Simulation summary

DFT-PBEsol gives NbZrTa2Si2 [I4mm] a lowest Γ-point phonon frequency excluding acoustic modes (imaginary reported as negative) of 124.7 cm⁻¹.

r2SCAN+rVV10 gives RuSiON5H12F7 [Pc] an EFG tensor eigenvalue Vzz for Ru of 11.2 ×10²¹ V/m², a Ru-site field-gradient asymmetry parameter of 0.09, a modulus of the ruthenium nuclear quadrupole coupling e²Qq/h of 125 MHz, a highest NQR transition frequency for Ru of 37.5 MHz, an EFG tensor eigenvalue Vzz for Si of 0.93 ×10²¹ V/m² and a Si-site field-gradient asymmetry parameter of 0.23.

DFT-PBEsol predicts that Nd3InN [Pm-3m] has a computed VBM–CBM gap of 0.00 eV.

DFT-r2SCAN predicts that V5CuCo4 [P4/mmm] has a lowest Γ-point phonon frequency excluding acoustic modes (imaginary reported as negative) of 69.10 cm⁻¹.